Calculated properties

compound & space group & method & result \\
\hline
V2Al5 & P4/mbm & DFT-r2SCAN & conventional cell volume 224.4 Å³; number of formula units Z 2 \\
MgAuIn & F-43m, No. 216 & DFT-PBE & unit cell volume (12 atoms) 278.2 Å³ \\
CdIn4P4S & R3m, No. 160 & PBE0 & cell volume (hexagonal axes) 768.4 Å³; number of atoms in the cell 30 \\
MnNi3Se4 & P-43m, No. 215 & DFT-PBEsol & cell volume (8 atoms) 146.4 Å³ \\
RuPt2NiSi4 & Pm, No. 6 & MACE-MPA-0 (machine-learned potential) & cell volume V (8 atoms) 113.5 Å³ \\
Na4RuH6 & R-3c, No. 167 & DFT-r2SCAN & unit cell volume (hexagonal axes, Z = 6) 797.9 Å³ \\
WMoCSi & P3m1 & DFT (LDA) & unit cell volume (4 atoms) 48.48 Å³ \\
cubic perovskite SrWO3 & - & SevenNet-0 (machine-learned potential) & unit-cell volume (5 atoms) 69.03 Å³ \\
NaAg2PuBr6 & R-3, No. 148 & r2SCAN+rVV10 & volume of the unit cell (hexagonal axes) 874.8 Å³; number of formula units Z 3; volume per atom 29.16 Å³ \\
Ta4IrMg3 & Pmmm & DFT-HSE06 & unit cell volume (Z = 1) 139.8 Å³ \\
Hf2ZnN & P6_3/mmc, No. 194 & DFT-PBEsol & unit cell volume 122.1 Å³; number of atoms in the cell 8 \\
Cs2Ir2P2Cl & I4/mmm & r2SCAN+rVV10 & unit-cell volume 351.7 Å³; number of atoms in the cell 14 \\
MgGeN2 & P3m1 & r2SCAN+D3(BJ) & volume of the unit cell 47.32 Å³; number of atoms in the cell 4 \\
MgZnTe2 & Pmn2_1, No. 31 & DFT-HSE06 & volume of the conventional unit cell 250.1 Å³; number of formula units Z 2 \\
Sr2FeNbO6 & Fm-3m, No. 225 & r2SCAN+U & unit cell volume 504.0 Å³; number of formula units Z 4 \\
Cd2OTe & I-42d & LAK & volume of the unit cell 401.4 Å³; number of atoms in the cell 16; volume per atom 25.09 Å³ \\